Within r²SCAN, Al5Rh(BO3)6 [P-3] is found to have a cell volume (Z = 1) of 243.3 Å³.

Within PBEsol, Ru4NbTi3 [P4/mmm, tetragonal] is found to have a unit cell volume (Z = 1) of 115.6 Å³ and a volume per atom of 14.45 Å³.

Within r²SCAN, BaNb2O6 [C2221] is found to have a conventional cell volume (Z = 8) of 992.9 Å³.

Co2PtW2Si4 [P3m1, trigonal] was studied in HSE06, where its volume of the unit cell equals 129.4 Å³ and its number of formula units Z equals 1.

NiPtS2 [P42/m] was studied in r²SCAN, where its volume of the unit cell (16 atoms) equals 253.6 Å³ and its volume per atom equals 15.85 Å³.

Within r²SCAN, TaBa3NaO6 [R-3c, rhombohedral] is found to have a unit cell volume (hexagonal axes) of 1096 Å³ and a number of atoms in the cell of 66.

Within r²SCAN, Mn4NaGe2 [P4/nmm, tetragonal] is found to have a conventional cell volume of 234.6 Å³ and a number of formula units Z of 2.

Within PET-OMat-S (machine-learned potential), Al4Cu2Co [Cmmm, orthorhombic] is found to have a unit cell volume of 194.2 Å³, a number of atoms in the cell of 14 and a volume per atom of 13.87 Å³.

Within PBEsol, HgCu2GeSSe3 [Cm, monoclinic] is found to have a unit cell volume of 350.1 Å³ and a number of atoms in the cell of 16.

Within r²SCAN, Ba5Se2S2Te [Immm, orthorhombic] is found to have a unit cell volume of 734.2 Å³ and a number of atoms in the cell of 20.

In4NiCoY2 [Amm2, orthorhombic] was studied in SOGGA11, where its cell volume V (Z = 2) equals 354.4 Å³ and its volume per atom equals 22.15 Å³.

Within HSE06+D3, BiNS2F6 [Cmmm] (remark: doubtful: two programs disagree under rev-vdW-DF2) is found to have a unit cell volume (20 atoms) of 369.5 Å³.

Within PBEsol, In3Al2NAs4 [R3m] is found to have a conventional cell volume (hexagonal axes) of 700.2 Å³ and a number of formula units Z of 3.

GaMgLi [Pnma, orthorhombic] was studied in PBEsol, where its cell volume V (Z = 4) equals 207.6 Å³ and its volume per atom equals 17.30 Å³.

Within PBEsol, ZrMoN2 [P-6m2, hexagonal] is found to have a volume of the conventional unit cell (Z = 1) of 42.63 Å³.

Within r2SCAN+U, Cr19NdO48 [P1, triclinic] is found to have a unit cell volume (Z = 1) of 971.0 Å³.

Within optB86b-vdW, bismuthyl nitrate [P-1, triclinic] is found to have a unit cell volume of 166.9 Å³ and a number of atoms in the cell of 12.

InCu3Au [Imma, orthorhombic] was studied in r²SCAN, where its conventional cell volume equals 293.0 Å³ and its number of formula units Z equals 4.

Within HSE06, CoSc4 [I4/m, tetragonal] is found to have a volume of the unit cell (Z = 2) of 209.1 Å³.

Co9Fe2Mn [P4/mmm, tetragonal] was studied in PBE, where its unit-cell volume equals 133.9 Å³ and its number of atoms in the cell equals 12.

Within PET-OMAD-S (machine-learned potential), TiNb4 [C2/m] is found to have a volume of the unit cell (10 atoms) of 172.8 Å³.

Within PBEsol, anatase TiO2 [I41/amd] is found to have a cell volume V (12 atoms) of 136.2 Å³ and a volume per atom of 11.35 Å³.

CoBaC2O6 [R-3m, rhombohedral] was studied in PBEsol, where its unit cell volume (hexagonal axes, 30 atoms) equals 357.4 Å³ and its volume per atom equals 11.91 Å³.

Within SevenNet-l3i5 (machine-learned potential), SnSi3 [Pmmn, orthorhombic] is found to have a volume of the unit cell (8 atoms) of 191.7 Å³.